HfZnAl (space group P63/mmc) by DFT (r2SCAN) → unit cell volume 101.3 Å³, number of formula units Z 2
Ge1 Si4 Sn1 (space group Cm, No. 8) by DFT (PBEsol) → unit cell volume (12 atoms) 270.7 Å³, volume per atom 22.56 Å³
NiAl<sub>3</sub> (nickel trialuminide) (space group Pmmm, No. 47) by PET-OMAD-S (machine-learned potential) → volume of the conventional unit cell (4 atoms) 55.04 Å³
Pb2HfTiO6 (space group Imm2) by BLYP → unit cell volume 285.4 Å³, number of atoms in the cell 20
Lu2Co2Al (space group Immm) by DFT (PBEsol) → volume of the conventional unit cell 167.6 Å³, number of atoms in the cell 10
cubic lithium sulfide by DFT-LDA → unit-cell volume (12 atoms) 177.3 Å³
Pd3 Si4 Y2 Zn1 (space group P-4m2, No. 115) by MACE-MPA-0 (machine-learned potential) → volume of the conventional unit cell 174.0 Å³, number of formula units Z 1
Na2CdPb (space group F-43m) by DFT (r2SCAN) → unit cell volume (16 atoms) 400.3 Å³
Br3 Sn1 (space group R-3, No. 148) by PET-OMAD-S+D3(BJ) (machine-learned potential) → volume of the unit cell (hexagonal axes, 24 atoms) 848.6 Å³
Mo1 Pd3 Si2 (space group P4/mmm, No. 123) by DFT (r2SCAN) → unit-cell volume 85.14 Å³, number of formula units Z 1
ZnPbSn2S2Se2 (space group P2/m) by LAK → volume of the conventional unit cell 217.0 Å³, number of atoms in the cell 8
BAlN2 (space group R3m) by PET-OMat-S+D3(BJ) (machine-learned potential) → unit cell volume (hexagonal axes, Z = 3) 98.21 Å³
GaSiO3 (space group I41/a) by DFT (r2SCAN) → cell volume V (Z = 32) 2517 Å³
Al4 C5 Ta1 (space group I4/m, No. 87) by PET-OMat-S (machine-learned potential) → unit cell volume 202.1 Å³, number of atoms in the cell 20
Br6 Ge1 Hg1 K2 (space group R3, No. 146) by r²SCAN+rVV10 → unit-cell volume (hexagonal axes, Z = 3) 952.8 Å³
Ga2 Mg2 N5 P1 (space group Pc, No. 7) by r²SCAN+rVV10 → cell volume V 881.6 Å³, number of atoms in the cell 80
C4 In3 Ta6 (space group P-6m2, No. 187) by DFT (PBEsol) → volume of the conventional unit cell (Z = 1) 189.4 Å³
layered LiCoO2 (space group R-3m) by DFT (PBE) → unit cell volume (hexagonal axes, Z = 3) 99.20 Å³
Ag1 Au1 Cu2 (space group Pmmm, No. 47) by r²SCAN+SOC → cell volume V 57.67 Å³, number of atoms in the cell 4
Ni1 Pt1 Ru1 Si3 (space group R3m, No. 160) by PET-OMat-S (machine-learned potential) → cell volume V (hexagonal axes, 18 atoms) 269.9 Å³
Al2 B2 O7 Sr1 (space group R32, No. 155) by DFT (PBEsol) → volume of the conventional unit cell (hexagonal axes, 36 atoms) 503.1 Å³
Mg1 Pb1 (space group Pmma, No. 51) by PET-OMat-S (machine-learned potential) → cell volume V (4 atoms) 106.0 Å³
Au1 Bi1 (space group P4/mmm, No. 123) by DFT (PBE) → volume of the unit cell 48.35 Å³, number of formula units Z 1, volume per atom 24.18 Å³
S4 Sn1 Zr1 (space group Pmn2<sub>1</sub>, No. 31) by rev-vdW-DF2 → conventional cell volume 276.9 Å³, number of atoms in the cell 12
Ag<sub>2</sub>Se (silver selenide) (space group Pn-3m, No. 224) by SevenNet-0 (machine-learned potential) → conventional cell volume (Z = 2) 187.2 Å³, volume per atom 31.19 Å³
Hf2 N2 S1 (space group Immm, No. 71) by DFT (PBEsol) → unit cell volume 161.9 Å³, number of atoms in the cell 10
ScHfIrCo (space group F-43m) by PET-OMat-S (machine-learned potential) → conventional cell volume (16 atoms) 265.3 Å³, volume per atom 16.58 Å³
CrFe2ZnN (space group P4/mmm) by DFT (PBEsol) → unit cell volume (Z = 1) 51.58 Å³
Hf3BN2 (space group Immm) by DFT-LDA → volume of the conventional unit cell (Z = 2) 141.8 Å³
ordered Ga<sub>0.5</sub>Al<sub>0.5</sub>Te<sub>0.5</sub>S<sub>0.5</sub> (space group P3m1, No. 156) by DFT-LDA → unit cell volume 99.75 Å³, number of atoms in the cell 4
Ir1 Mg3 (space group P6<sub>3</sub>/mmc, No. 194) by DFT (PBE) → cell volume 150.2 Å³, number of atoms in the cell 8, volume per atom 18.78 Å³
K<sub>4</sub>Mo<sub>3</sub>O<sub>7</sub>(O<sub>2</sub>)<sub>4</sub>·2H<sub>2</sub>O (space group P-1, No. 2) by DFT (r2SCAN) → cell volume (Z = 2) 775.0 Å³, volume per atom 13.84 Å³